Crystal  Space group  Functional  Calculated smallest same-k valence-to-conduction gap with SOC [eV]
Tl3BS3  P21/m  r2SCAN meta-GGA  1.57
SrGe₂I₆  C2/m, No. 12  r2SCAN+rVV10  2.49
BiPS₄ (bismuth thiophosphate)  P2₁/c, No. 14  r2SCAN+rVV10  1.90
AuK₃H₂  P2₁/m, No. 11  r2SCAN+rVV10  2.68